Simulation summary

Q: What does r²SCAN give for half-Heusler TiNiSn (remark: signs depend on the cell's orientation)?
A: The r41 (electronic contribution) is 0.20 pm/V.

Q: What does r²SCAN give for Ba₂Mg₆AgAl (R-3m, rhombohedral)?
A: The modulus of rigidity is 19.7 GPa, the elastic modulus (E) is 49.0 GPa, the lateral contraction ratio ν is 0.25, the ρ_calc is 3.10 g/cm³, the bulk modulus −V(∂P/∂V) is 32.0 GPa and the universal anisotropy index A^U is 0.80.